{"compound": "HfTiO4", "space_group": "P-1", "system": "Nb substitutional on Hf", "method": "HSE", "FWHM at 300 K of the luminescence from hole capture by a centre of charge 0 [eV]": 0.67}
{"compound": "rock-salt SrTe", "space_group": "Fm-3m", "system": "Li on Sr's site", "method": "r2SCAN+rVV10 with HSE06 band edges", "remark": "further charges may be stable", "emission linewidth at 300 K for electron capture by the 0 charge state [eV]": 0.29}
{"compound": "orthorhombic CaGe2O5", "system": "Ge self-interstitial", "method": "r2SCAN with HSE06 band edges", "remark": "further charges may be stable", "FWHM at 300 K of the luminescence from hole capture by a centre of charge 0 [eV]": 0.70}
{"compound": "4H-SiC", "system": "Si-site vacancy, site 2a at 0 0 0", "method": "HSE", "emission linewidth at 300 K for electron capture by the +2 charge state [eV]": 0.43}